[r2SCAN with HSE06 band edges] triclinic Hf2N2O [P1, No. 1], substitutional fluorine on the oxygen site (FO), site 1a at 0.52 0.99 0.7, in the growth that favours it most: formation energy in the +1 charge state with the Fermi level at the valence band maximum = -1.51 eV, formation energy in the 0 charge state with the Fermi level at the valence band maximum = 1.64 eV
[r2SCAN with HSE06 band edges] tetragonal AgO4VZn [I-4, No. 82], vanadium antisite on the zinc site, in equilibrium with the phases into which the crystal would decompose (remark: further charges may be stable): formation energy in the +1 charge state with the Fermi level at the valence band maximum = 1.01 eV, formation energy in the 0 charge state with the Fermi level at the valence band maximum = 3.87 eV
[r2SCAN with HSE06 band edges] Ba2InO3F [P4/nmm], O on F's site, in the growth that favours it most (remark: further charges may be stable): formation energy in the -1 charge state with the Fermi level at the valence band maximum = 1.12 eV
[r2SCAN with HSE06 band edges] K3(SeO4)F [I4/mcm], interstitial H, in the growth that favours it most: formation energy in the +1 charge state with the Fermi level at the valence band maximum = -1.96 eV, formation energy in the 0 charge state with the Fermi level at the valence band maximum = 1.82 eV, formation energy in the -1 charge state with the Fermi level at the valence band maximum = 5.54 eV
[r2SCAN with HSE06 band edges] MgHgSi2P4 [I-4], Si vacancy, site 2d at 0 0.5 0.75, in the growth that favours it most (remark: further charges may be stable): formation energy in the +4 charge state with the Fermi level at the valence band maximum = 1.21 eV, formation energy in the +3 charge state with the Fermi level at the valence band maximum = 0.95 eV, formation energy in the +2 charge state with the Fermi level at the valence band maximum = 0.71 eV, formation energy in the +1 charge state with the Fermi level at the valence band maximum = 1.57 eV, formation energy in the 0 charge state with the Fermi level at the valence band maximum = 2.29 eV, formation energy in the -1 charge state with the Fermi level at the valence band maximum = 3.93 eV
[r2SCAN with HSE06 band edges] YAG (Al5O12Y3), substitutional molybdenum on the aluminum site (MoAl), site 16a at 0 0 0, in the growth that favours it most (remark: further charges may be stable): formation energy in the +3 charge state with the Fermi level at the valence band maximum = -6.93 eV, formation energy in the +2 charge state with the Fermi level at the valence band maximum = -5.12 eV, formation energy in the +1 charge state with the Fermi level at the valence band maximum = -2.44 eV
[r2SCAN with HSE06 band edges] diopside-type CaGe2MgO6, oxygen vacancy defect (VO), site 8f at 0.14 0.26 0.66, in the growth that favours it most (remark: further charges may be stable): formation energy in the +2 charge state with the Fermi level at the valence band maximum = -4.42 eV, formation energy in the +1 charge state with the Fermi level at the valence band maximum = -1.33 eV, formation energy in the 0 charge state with the Fermi level at the valence band maximum = 0.63 eV
[r2SCAN with HSE06 band edges] monoclinic I3O9Sm [P21/c, No. 14], lithium at an interstitial site (Li_i), in equilibrium with the phases into which the crystal would decompose (remark: further charges may be stable): formation energy in the +1 charge state with the Fermi level at the valence band maximum = -1.50 eV
[r2SCAN with HSE06 band edges] antifluorite Mg2Si, substitutional zinc on the magnesium site (ZnMg), in the growth that favours it most: formation energy in the 0 charge state with the Fermi level at the valence band maximum = 0.46 eV
[r2SCAN+rVV10 with HSE06 band edges] BaMg2Bi2 [P-3m1], K on Ba's site, in the growth that favours it most: formation energy in the 0 charge state with the Fermi level at the valence band maximum = 0.38 eV, formation energy in the -1 charge state with the Fermi level at the valence band maximum = 0.40 eV
[r2SCAN with HSE06 band edges] orthorhombic Ca2O4Pd [Pbam, No. 55], native calcium interstitial (Ca_i), in equilibrium with the phases into which the crystal would decompose (remark: further charges may be stable): formation energy in the 0 charge state with the Fermi level at the valence band maximum = 3.94 eV
[r2SCAN with HSE06 band edges] orthorhombic LaO3Y, substitutional dysprosium on the lanthanum site (DyLa), in the growth that favours it most (remark: further charges may be stable): formation energy in the 0 charge state with the Fermi level at the valence band maximum = 0.59 eV
[r2SCAN with HSE06 band edges] monoclinic Ag2MgSSe3Si [Cm, No. 8], silver vacancy defect (VAg), in the growth that favours it most: formation energy in the 0 charge state with the Fermi level at the valence band maximum = 0.71 eV, formation energy in the -1 charge state with the Fermi level at the valence band maximum = 0.87 eV
[r2SCAN with HSE06 band edges] rhombohedral HfNb3O6 [R-3, No. 148], hafnium vacancy defect (VHf), in the growth that favours it most: formation energy in the -4 charge state with the Fermi level at the valence band maximum = 8.45 eV
[r2SCAN+rVV10 with HSE06 band edges] triclinic C20H14O2 [P-1, No. 2], substitutional chlorine on the oxygen site (ClO), in equilibrium with the phases into which the crystal would decompose (remark: further charges may be stable): formation energy in the +1 charge state with the Fermi level at the valence band maximum = -0.42 eV, formation energy in the 0 charge state with the Fermi level at the valence band maximum = 0.88 eV, formation energy in the -1 charge state with the Fermi level at the valence band maximum = 5.01 eV
[r2SCAN+rVV10 with HSE06 band edges] cubic AlGa3Sb4 [P-43m, No. 215], antimony antisite on the gallium site (SbGa), in the growth that favours it most (remark: further charges may be stable): formation energy in the +2 charge state with the Fermi level at the valence band maximum = 0.74 eV, formation energy in the +1 charge state with the Fermi level at the valence band maximum = 1.06 eV, formation energy in the 0 charge state with the Fermi level at the valence band maximum = 1.95 eV
[r2SCAN with HSE06 band edges] LaSb3O9 [Cmcm], La on Sb's site, site 4a at 0 0 0, in the growth that favours it most (remark: further charges may be stable): formation energy in the -1 charge state with the Fermi level at the valence band maximum = 6.32 eV, formation energy in the -2 charge state with the Fermi level at the valence band maximum = 7.57 eV
[r2SCAN with HSE06 band edges] rhombohedral O25P6Si5 [R-3, No. 148], substitutional manganese on the silicon site (MnSi), site 6c at 0 0 0.43, in the growth that favours it most (remark: further charges may be stable): formation energy in the 0 charge state with the Fermi level at the valence band maximum = 2.22 eV, formation energy in the -1 charge state with the Fermi level at the valence band maximum = 4.85 eV, formation energy in the -2 charge state with the Fermi level at the valence band maximum = 9.40 eV, formation energy in the -3 charge state with the Fermi level at the valence band maximum = 18.09 eV
[r2SCAN with HSE06 band edges] tetragonal scheelite BiVO4 [I41/a], interstitial H, in the growth that favours it most: formation energy in the +1 charge state with the Fermi level at the valence band maximum = -1.33 eV, formation energy in the 0 charge state with the Fermi level at the valence band maximum = 1.10 eV, formation energy in the -1 charge state with the Fermi level at the valence band maximum = 5.00 eV
[r2SCAN with HSE06 band edges] moganite (SiO2) [C2/c], interstitial O, in the growth that favours it most: formation energy in the +1 charge state with the Fermi level at the valence band maximum = 2.44 eV, formation energy in the 0 charge state with the Fermi level at the valence band maximum = 3.46 eV, formation energy in the -1 charge state with the Fermi level at the valence band maximum = 7.26 eV, formation energy in the -2 charge state with the Fermi level at the valence band maximum = 11.99 eV
[r2SCAN with HSE06 band edges] hexagonal N2SeZr2 [P63/mmc, No. 194], nitrogen vacancy defect (VN), in the growth that favours it most (remark: further charges may be stable): formation energy in the +3 charge state with the Fermi level at the valence band maximum = -1.25 eV, formation energy in the +2 charge state with the Fermi level at the valence band maximum = -1.08 eV, formation energy in the +1 charge state with the Fermi level at the valence band maximum = -0.62 eV, formation energy in the 0 charge state with the Fermi level at the valence band maximum = 0.53 eV
[r2SCAN with HSE06 band edges] RuTe2 [Pa-3], Sb on Te's site, in the growth that favours it most: formation energy in the 0 charge state with the Fermi level at the valence band maximum = 1.41 eV, formation energy in the -1 charge state with the Fermi level at the valence band maximum = 1.43 eV
[r2SCAN with HSE06 band edges] wurtzstannite Cu2Se4SiZn, hydrogen at an interstitial site (H_i), in the growth that favours it most: formation energy in the +1 charge state with the Fermi level at the valence band maximum = 1.25 eV, formation energy in the -1 charge state with the Fermi level at the valence band maximum = 2.60 eV
[r2SCAN with HSE06 band edges] alpha-CN2Sr [Pnma, No. 62], substitutional oxygen on the nitrogen site (ON), site 4c at 0.42 0.25 0.32, in the growth that favours it most: formation energy in the +1 charge state with the Fermi level at the valence band maximum = -0.69 eV, formation energy in the 0 charge state with the Fermi level at the valence band maximum = 2.40 eV, formation energy in the -1 charge state with the Fermi level at the valence band maximum = 5.70 eV
[r2SCAN+rVV10 with HSE06 band edges] monoclinic As2S2Se [P21/c, No. 14], substitutional tin on the arsenic site (SnAs), site 4e at 0.29 0.67 0.98, in the growth that favours it most: formation energy in the +1 charge state with the Fermi level at the valence band maximum = 0.83 eV, formation energy in the 0 charge state with the Fermi level at the valence band maximum = 1.14 eV, formation energy in the -1 charge state with the Fermi level at the valence band maximum = 1.89 eV
[r2SCAN+rVV10 with HSE06 band edges] orthorhombic S2Sr3Te [Immm, No. 71], substitutional fluorine on the tellurium site (FTe), in the growth that favours it most: formation energy in the +1 charge state with the Fermi level at the valence band maximum = -1.55 eV, formation energy in the 0 charge state with the Fermi level at the valence band maximum = 0.70 eV
[r2SCAN with HSE06 band edges] monoclinic GeO6Si2 [C2/c, No. 15], oxygen vacancy defect (VO), site 8f at 0.11 0.12 0.55, in the growth that favours it most (remark: further charges may be stable): formation energy in the +2 charge state with the Fermi level at the valence band maximum = -3.12 eV, formation energy in the +1 charge state with the Fermi level at the valence band maximum = -0.18 eV, formation energy in the 0 charge state with the Fermi level at the valence band maximum = 1.48 eV
[r2SCAN with HSE06 band edges] monoclinic Bi6O15P2Zn [C2, No. 5], substitutional erbium on the bismuth site (ErBi), site 4c at 0.03 0.54 0.74, in the growth that favours it most: formation energy in the +2 charge state with the Fermi level at the valence band maximum = -0.17 eV, formation energy in the +1 charge state with the Fermi level at the valence band maximum = -0.07 eV, formation energy in the 0 charge state with the Fermi level at the valence band maximum = 0.66 eV
[r2SCAN with HSE06 band edges] monoclinic O3SeSr [P21/m, No. 11], oxygen vacancy defect (VO), site 2e at 0.83 0.25 0.89, in the growth that favours it most (remark: further charges may be stable): formation energy in the +2 charge state with the Fermi level at the valence band maximum = -2.35 eV, formation energy in the +1 charge state with the Fermi level at the valence band maximum = -0.91 eV, formation energy in the 0 charge state with the Fermi level at the valence band maximum = 1.05 eV
[r2SCAN with HSE06 band edges] BiSb3O9 [P21/m], F on O's site, site 2e at 0.11 0.25 0.99, in equilibrium with the phases into which the crystal would decompose (remark: further charges may be stable): formation energy in the +1 charge state with the Fermi level at the valence band maximum = -2.37 eV
[r2SCAN with HSE06 band edges] CuNbS3 [Pnma], Mg on Cu's site, in the growth that favours it most: formation energy in the +1 charge state with the Fermi level at the valence band maximum = 0.33 eV, formation energy in the 0 charge state with the Fermi level at the valence band maximum = 1.28 eV
[r2SCAN+rVV10 with HSE06 band edges] orthorhombic Cs2InP2Rb [Ibam, No. 72], phosphorus vacancy defect (VP), in the growth that favours it most: formation energy in the +3 charge state with the Fermi level at the valence band maximum = -0.06 eV, formation energy in the +2 charge state with the Fermi level at the valence band maximum = -0.25 eV, formation energy in the +1 charge state with the Fermi level at the valence band maximum = -0.05 eV, formation energy in the 0 charge state with the Fermi level at the valence band maximum = 1.23 eV, formation energy in the -1 charge state with the Fermi level at the valence band maximum = 3.15 eV